Simulation summary

Crystal & Symmetry & Method & B$_{0}$ [GPa] \\
\hline
Y5RhTe4 & I4/mmm & r²SCAN+rVV10 & 65 \\
orthorhombic TaWNiCu & Pmmm, no. 47 & HSE12 & 230 \\
Zr3TaSi2 & Fmm2 & r2SCAN & 152 \\
orthorhombic Rh$_{3}$Ir$_{5}$ & Pmm2, no. 25 & r2SCAN & 342 \\
tetragonal TaHfWMo & P4mm, no. 99 & HSE06 & 200 \\
trigonal AsS$_{2}$ & P-3m1, no. 164 & rev-vdW-DF2 & 39 \\
orthorhombic Nb$_{3}$GeN & Cmcm, no. 63 & r2SCAN & 225 \\
tetragonal YHfCo$_{2}$ & P4/mmm, no. 123 & r2SCAN & 111 \\
orthorhombic Pd$_{4}$Cu$_{5}$ & Immm, no. 71 & PBEsol & 184 \\
orthorhombic Y$_{2}$Al$_{3}$ & Fdd2, no. 43 & r2SCAN & 74 \\
Ag$_{7}$PSe$_{6}$ argyrodite & - & r2SCAN & 42 \\
orthorhombic NbFeAs & Pnma, no. 62 & r2SCAN & 164 \\